r2SCAN+rVV10 run on glassy Hf30.5Sc4.5Si2.2O43.9N18.8 (remark: a learned potential made the glass) finished: phonon heat capacity C_v(100 K) in the harmonic approximation = 0.118 J/g·K, phonon heat capacity C_v(150 K) in the harmonic approximation = 0.174 J/g·K, phonon heat capacity C_v(200 K) in the harmonic approximation = 0.219 J/g·K, phonon heat capacity C_v(250 K) in the harmonic approximation = 0.253 J/g·K, phonon heat capacity C_v(300 K) in the harmonic approximation = 0.278 J/g·K, phonon heat capacity C_v(400 K) in the harmonic approximation = 0.311 J/g·K